Crystal; Symmetry; System; Method; Remark; Result
CrAlSi; Fdd2; -; r²SCAN; -; incompressibility 167 GPa
tetragonal Al3ZnCa; I-4m2; -; r²SCAN; -; "reflectivity (450 nm) 67 %; reflectivity (550 nm) 57 %; reflectivity (633 nm) 58 %; reflectivity (650 nm) 57 %"
YRhPtSi2; I-4m2; neutral Rh interstitial, 25-atom cell, from the pure elements; HSE; doubtful: it includes the strain energy of another functional's geometry; E_form 1.3 eV
monoclinic Co6Rh; C2/m; biaxial ε_∥ = +0.5%, (001) plane; r²SCAN; -; "cell length a 10.95 Å; b-axis lattice constant 2.570 Å; c 6.161 Å; density 9.414 g/cc; avg. NN distance r_NN 2.476 Å; minimum distance from Co to its nearest neighbors 2.452 Å"